DFT results

compound; symmetry; system; theory; remark; result
Hg2SeTe; I-42d; -; PBEsol; -; bulk modulus B_0 46 GPa
Cs2HgSnCl6; Fm-3m; -; r2SCAN+rVV10; -; "avg. Bader vol. (Cs) 39.8 Å3; avg. Bader vol. (Hg) 19.6 Å3; avg. Bader vol. (Sn) 19.8 Å3; avg. Bader vol. (Cl) 32.3 Å3"
CaCu2Al; R-3m; (10-11) slab; r²SCAN; -; surface energy γ 0.98 J/m²
Hf2ON2; P1; -; r²SCAN; -; "energy above the convex hull 2 meV/atom; cohesive energy 7.49 eV per atom; ρ_calc 10.49 g/cc; E_form (SOC) -2.461 eV per atom"
Sr2Ca2BiSbO; I4mm; T/K = 300; r2SCAN+rVV10; -; "lattice thermal conductivity along the a axis within a single 100 nm grain 2.9 W/(m K); lattice thermal conductivity along the b axis within a single 100 nm grain 2.9 W/(m K); lattice contribution to the thermal conductivity along c within one grain of size 100 nm 0.80 W/(m K)"
Fm-3m SrCl2(111) on P-3m1 MgCl2(0001); -; -; r2SCAN+rVV10; -; "work of separation 0.133 J/m²; shortest film–substrate distance 3.37 Å; interfacial dipole -0.0345 eV"
SrCu2GeO4; P3221; -; PBEsol; -; ΔH_f -1.58 eV per atom
tungsten aluminum boride; Cmcm; -; r²SCAN; -; "average frequency weighted by the W partial VDOS 166 cm^-1; average frequency weighted by the Al partial VDOS 328 cm^-1; average frequency weighted by the B partial VDOS 576 cm^-1"
Ag5Zn2Ga2; P-1; -; r²SCAN; -; "magnitude of C_Q(Ga) 11.8 MHz; frequency of the uppermost Ga NQR line 5.96 MHz"
SrZr4Se8; R-3m; -; r²SCAN; -; "Drude plasma frequency in the a direction 3.3 eV; c-axis plasma frequency 0.83 eV"
CuMn2Ti3(PO4)6; P1; -; r2SCAN+U; -; magnetic moment per atom 0.25 μ_B/atom
Mg5CdO6; C2/m; -; r²SCAN; -; bulk modulus B_0 161 GPa
Ta6RhIr5; Immm; -; r²SCAN; -; "400–700 nm absorption cross section per volume of a sphere in water in the small-particle limit 8.5 μm²/μm³; 700–1350 nm absorption cross section per volume of a sphere in water in the small-particle limit 8.4 μm²/μm³"
P4/mmm TiAl(101) on P42/mnm SnO2(101); -; -; r2SCAN+rVV10 with HSE06 band edges; this method failed a lab check: a barrier's change between two metals on one substrate; "φ_Bn -0.38 eV; φ_Bp 3.23 eV"
Sr2ZnAsP; Cmc21; -; r2SCAN+rVV10; -; "mean Sr on-site force constant 86 N/m; mean Zn on-site force constant 69 N/m; mean As on-site force constant 96 N/m; mean P on-site force constant 107 N/m"
La2NiPt4Sb3; P-4m2; -; r²SCAN; -; "mean Bader effective charge Q_B of La 1.65 e; mean Bader effective charge Q_B of Ni 0.12 e; mean Bader effective charge Q_B of Pt -1.10 e; mean Bader effective charge Q_B of Sb 0.32 e"